1. NbO4Rh in Cmmm: DFT (LDA) unit cell volume (Z = 2) 131.0 Å³